| Crystal | Symmetry | Functional | Result |
|---|---|---|---|
| Li3CuS2 | Ibam | r²SCAN | total magnetic moment 0.00 μB per formula unit |
| MgIrZn2 | I4/mmm | r²SCAN | total spin moment 0.00 μB/formula unit |